Calculated properties

| crystal | space group | case | functional | remark | conduction band minimum below the vacuum level [eV] |
|---|---|---|---|---|---|
| trigonal Mg₂ZnSb₂(01-11) | No. 156 | top layer Sb, then Zn, from the bulk band edges | HSE06 | - | 5.05 |
| NaLa2OsO6 | P21/c | (010) surface, ending in O over O and La, from the bulk band edges | HSE06 | - | 3.10 |
| monoclinic Sb₂AsS₂ | No. 12 | free-standing 2D crystal, layer count 1 | LDA | - | 3.66 |
| tetragonal BaNd₂CoS₅(101) | No. 140 | top layer half a plane of S, then Nd, from the bulk band edges | r2SCAN | 4f levels left out | 4.54 |
| orthorhombic SrTm₂S₄(001) | No. 62 | top layer S, then S and Sr, from the bulk band edges | HSE06 | 4f levels left out | 3.64 |
| LuOBr | P4/nmm | (001) surface, ending in Br over Lu, from the bulk band edges | r²SCAN+rVV10 | - | 2.65 |
| hexagonal TiS₂ | No. 186 | free-standing 2D crystal, layer count 1 | r²SCAN+D3(BJ) | - | 5.77 |
| monoclinic Lu₂Si₂O₇(111) | No. 12 | top layer O, then LuO, from the bulk band edges | r2SCAN | - | 1.44 |